* Ni8Ta5(0001) surface (R-3m): RPBE (remark: on the second side of (0001), C next to Ta, H to Ni and Ta) barrier to splitting gaseous CH4 in RPBE 0.659 eV, transition-state energy for splitting CH4 in RPBE 0.66 eV